DFT results

crystal  space group  theory  result
Ti2C  Pnma  r²SCAN  second-order elastic constant C44 96.6 GPa; second-order elastic constant C55 80.0 GPa; second-order elastic constant C66 111 GPa
In4Ge  C2/m  r²SCAN  second-order elastic constant C11 56.9 GPa; second-order elastic constant C12 43.8 GPa; second-order elastic constant C13 29.8 GPa; second-order elastic constant C22 51.7 GPa; second-order elastic constant C23 32.6 GPa; second-order elastic constant C33 72.7 GPa
bismuth copper oxysulfide  C222_1, no. 20  r²SCAN  second-order elastic constant C11 115 GPa; second-order elastic constant C12 33.7 GPa; second-order elastic constant C13 35.9 GPa; second-order elastic constant C22 107 GPa; second-order elastic constant C23 29.4 GPa; second-order elastic constant C33 107 GPa
Sn(IO3)4  P-1  r²SCAN+rVV10  second-order elastic constant C11 63.5 GPa; second-order elastic constant C12 33.9 GPa; second-order elastic constant C13 25.2 GPa; second-order elastic constant C22 51.1 GPa; second-order elastic constant C23 35.4 GPa; second-order elastic constant C33 90.2 GPa
MgSrBa3  C2/m, no. 12  r²SCAN  second-order elastic constant C44 8.8 GPa; second-order elastic constant C55 8.0 GPa; second-order elastic constant C66 7.3 GPa; second-order elastic constant C15 -2.5 GPa; second-order elastic constant C25 -0.6 GPa; second-order elastic constant C35 4.1 GPa
GaZnCuRu  Pmmm, no. 47  r²SCAN  second-order elastic constant C11 238 GPa; second-order elastic constant C12 160 GPa; second-order elastic constant C13 147 GPa; second-order elastic constant C22 314 GPa; second-order elastic constant C23 74.9 GPa; second-order elastic constant C33 283 GPa
CrTl3S3  P2_1/m, no. 11  r²SCAN+rVV10  second-order elastic constant C44 10.3 GPa; second-order elastic constant C55 10.7 GPa; second-order elastic constant C66 27.9 GPa; second-order elastic constant C15 0.8 GPa; second-order elastic constant C25 1.4 GPa; second-order elastic constant C35 1.0 GPa
ZnPdY  Pnma, no. 62  r²SCAN  second-order elastic constant C44 48.0 GPa; second-order elastic constant C55 24.1 GPa; second-order elastic constant C66 29.0 GPa
Sr3AgO4  P4/mmm  r²SCAN  second-order elastic constant C11 160 GPa; second-order elastic constant C12 67.8 GPa; second-order elastic constant C13 51.7 GPa; second-order elastic constant C33 189 GPa; second-order elastic constant C44 43.1 GPa; second-order elastic constant C66 62.1 GPa
Mn2RhSe4  C2/m  r²SCAN  second-order elastic constant C44 11.3 GPa; second-order elastic constant C55 32.9 GPa; second-order elastic constant C66 34.0 GPa; second-order elastic constant C15 -10.3 GPa; second-order elastic constant C25 5.8 GPa; second-order elastic constant C35 10.1 GPa
ReTe2Cl12  P-1  r²SCAN+rVV10  second-order elastic constant C24 -1.0 GPa; second-order elastic constant C25 -1.3 GPa; second-order elastic constant C26 -0.2 GPa; second-order elastic constant C34 3.4 GPa; second-order elastic constant C35 1.0 GPa; second-order elastic constant C36 -2.2 GPa
TaCr2S6  C2/m, no. 12  r²SCAN+rVV10  second-order elastic constant C44 27.7 GPa; second-order elastic constant C55 34.2 GPa; second-order elastic constant C66 21.0 GPa; second-order elastic constant C15 13.7 GPa; second-order elastic constant C25 4.2 GPa; second-order elastic constant C35 29.2 GPa
Sn4Cu2Sr3  C2/m, no. 12  r²SCAN  second-order elastic constant C46 -2.5 GPa
magnesium manganese(III) oxide  I4_1/amd, no. 141  r²SCAN+U  second-order elastic constant C11 303 GPa; second-order elastic constant C12 74.6 GPa; second-order elastic constant C13 102 GPa; second-order elastic constant C33 173 GPa; second-order elastic constant C44 68.5 GPa; second-order elastic constant C66 31.3 GPa
In2RhRuLa6  R-3, no. 148  r²SCAN  second-order elastic constant C11 73.9 GPa; second-order elastic constant C12 44.9 GPa; second-order elastic constant C13 39.6 GPa
CoY2La2  C2/m, no. 12  r²SCAN  second-order elastic constant C46 5.0 GPa
Ga2PdSc3  P4/mmm, no. 123  r²SCAN  second-order elastic constant C11 131 GPa; second-order elastic constant C12 80.9 GPa; second-order elastic constant C13 78.0 GPa; second-order elastic constant C33 122 GPa; second-order elastic constant C44 61.1 GPa; second-order elastic constant C66 64.5 GPa
CsMoO8P2  P2_1/c, no. 14  r²SCAN+U  second-order elastic constant C44 27.0 GPa; second-order elastic constant C55 27.2 GPa; second-order elastic constant C66 24.6 GPa; second-order elastic constant C15 0.7 GPa; second-order elastic constant C25 1.9 GPa; second-order elastic constant C35 -1.1 GPa
V2BaK4S8  Ibam, no. 72  r²SCAN+rVV10  second-order elastic constant C44 10.8 GPa; second-order elastic constant C55 13.2 GPa; second-order elastic constant C66 10.3 GPa
NaFe(SO4)F·2H2O  P2_1/m, no. 11  r²SCAN+U  second-order elastic constant C11 72.6 GPa; second-order elastic constant C12 36.9 GPa; second-order elastic constant C13 30.5 GPa; second-order elastic constant C22 92.1 GPa; second-order elastic constant C23 32.9 GPa; second-order elastic constant C33 69.1 GPa
CaRhCu  Imma  r²SCAN  second-order elastic constant C11 141 GPa; second-order elastic constant C12 71.7 GPa; second-order elastic constant C13 85.4 GPa; second-order elastic constant C22 191 GPa; second-order elastic constant C23 83.8 GPa; second-order elastic constant C33 147 GPa
IrBa3C4  C2/m, no. 12  r²SCAN  second-order elastic constant C46 8.9 GPa
BaPt5Ge2  Immm  r²SCAN  second-order elastic constant C11 194 GPa; second-order elastic constant C12 108 GPa; second-order elastic constant C13 108 GPa; second-order elastic constant C22 307 GPa; second-order elastic constant C23 93.1 GPa; second-order elastic constant C33 200 GPa
monoclinic silicon monoarsenide  -  r²SCAN+rVV10  second-order elastic constant C11 35.7 GPa; second-order elastic constant C12 22.4 GPa; second-order elastic constant C13 20.6 GPa; second-order elastic constant C22 152 GPa; second-order elastic constant C23 13.3 GPa; second-order elastic constant C33 95.1 GPa